Zn5AgRh2Mg2 (space group No. 127) by DFT (r2SCAN) -> Rh 4d orbital occupancy per atom 9.0, mean energy of the filled rhodium 4d states measured from the Fermi level -2.43 eV, Ag 4d orbital occupancy per atom 9.9, mean energy of the filled silver 4d states measured from the Fermi level -5.25 eV, Zn 3d orbital occupancy per atom 10, mean energy of the filled zinc 3d states measured from the Fermi level -7.57 eV
AgTlK2F6 (space group No. 14) by DFT (r2SCAN) -> Ag 4d orbital occupancy per atom 9.9, barycentre of the filled part of the Ag 4d band referenced to the valence band edge E_v -0.93 eV, F 2p orbital occupancy per atom 5.7, barycentre of the filled part of the F 2p band referenced to the valence band edge E_v -3.59 eV
Au2ScCa (space group No. 123) by DFT (r2SCAN) -> Sc 3d orbital occupancy per atom 1.9, mean energy of the filled scandium 3d states measured from the Fermi level -2.47 eV, Au 5d orbital occupancy per atom 9.7, mean energy of the filled gold 5d states measured from the Fermi level -4.98 eV
Ti2PdIn (space group P4/mmm) by DFT (r2SCAN) -> Ti 3d orbital occupancy per atom 2.9, mean energy of the filled titanium 3d states measured from the Fermi level -1.54 eV, Pd 4d orbital occupancy per atom 9.2, mean energy of the filled palladium 4d states measured from the Fermi level -3.49 eV, In 5s orbital occupancy per atom 1.2, mean energy of the filled indium 5s states measured from the Fermi level -6.32 eV
SnZn4Au2 (space group No. 136) by DFT (r2SCAN) -> Au 5d orbital occupancy per atom 9.7, mean energy of the filled gold 5d states measured from the Fermi level -5.14 eV, Zn 3d orbital occupancy per atom 10, mean energy of the filled zinc 3d states measured from the Fermi level -7.61 eV, Sn 5s orbital occupancy per atom 1.8, mean energy of the filled tin 5s states measured from the Fermi level -6.71 eV
Na3Ca4P3O15Te (space group No. 173) by DFT (r2SCAN) -> O 2p orbital occupancy per atom 5.2, barycentre of the filled part of the O 2p band referenced to the valence band edge E_v -2.24 eV
Fr2TlInF6 (space group Fm-3m) by DFT (r2SCAN) -> Tl 6s orbital occupancy per atom 1.9, barycentre of the filled part of the Tl 6s band referenced to the valence band edge E_v -2.00 eV, Tl 6p orbital occupancy per atom 0.5, barycentre of the filled part of the Tl 6p band referenced to the valence band edge E_v -3.85 eV, In 5s orbital occupancy per atom 0.4, barycentre of the filled part of the In 5s band referenced to the valence band edge E_v -5.39 eV
NiBa2Sb2 (space group No. 12) by r2SCAN+rVV10 -> Sb 5p orbital occupancy per atom 4.4, mean energy of the filled antimony 5p states measured from the Fermi level -2.03 eV
huntite-type LaSc3B4O12 by DFT (r2SCAN) -> B 2p orbital occupancy per atom 1.0, barycentre of the filled part of the B 2p band referenced to the valence band edge E_v -4.51 eV, O 2p orbital occupancy per atom 4.9, barycentre of the filled part of the O 2p band referenced to the valence band edge E_v -2.82 eV
RhRuZrSc (space group No. 216) by DFT (r2SCAN) -> Rh 4d orbital occupancy per atom 8.3, mean energy of the filled rhodium 4d states measured from the Fermi level -3.25 eV
NbFr2SCl5 (space group No. 107) by r2SCAN+rVV10 -> Nb 4d orbital occupancy per atom 3.6, S 3p orbital occupancy per atom 4.5, barycentre of the filled part of the S 3p band referenced to the valence band edge E_v -0.85 eV, Cl 3p orbital occupancy per atom 5.5, barycentre of the filled part of the Cl 3p band referenced to the valence band edge E_v -1.75 eV
InAu4Mg2Y (space group No. 166) by DFT (r2SCAN) -> Y 4d orbital occupancy per atom 2.3, mean energy of the filled yttrium 4d states measured from the Fermi level -2.61 eV, Au 5d orbital occupancy per atom 9.7, mean energy of the filled gold 5d states measured from the Fermi level -4.97 eV, In 5s orbital occupancy per atom 1.5, mean energy of the filled indium 5s states measured from the Fermi level -5.68 eV
Zn4La3Si4 (space group No. 71) by DFT (r2SCAN) -> Si 3p orbital occupancy per atom 3.4, mean energy of the filled silicon 3p states measured from the Fermi level -2.95 eV
Ni6Sc12Te (space group No. 204) by DFT (r2SCAN) -> Sc 3d orbital occupancy per atom 1.9, mean energy of the filled scandium 3d states measured from the Fermi level -1.51 eV, Ni 3d orbital occupancy per atom 8.9, mean energy of the filled nickel 3d states measured from the Fermi level -2.26 eV, Te 5s orbital occupancy per atom 1.7, mean energy of the filled tellurium 5s states measured from the Fermi level -12.96 eV
Pd3SrP (space group No. 129) by DFT (r2SCAN) -> Pd 4d orbital occupancy per atom 9.4, mean energy of the filled palladium 4d states measured from the Fermi level -2.95 eV, P 3p orbital occupancy per atom 3.8, mean energy of the filled phosphorus 3p states measured from the Fermi level -4.09 eV
PuBiAg2Se4 (space group No. 10) by DFT (r2SCAN) -> Ag 4d orbital occupancy per atom 9.9, barycentre of the filled part of the Ag 4d band referenced to the valence band edge E_v -3.78 eV, Bi 6s orbital occupancy per atom 2.0, barycentre of the filled part of the Bi 6s band referenced to the valence band edge E_v -10.82 eV, Bi 6p orbital occupancy per atom 2.3, Pu 6d orbital occupancy per atom 2.0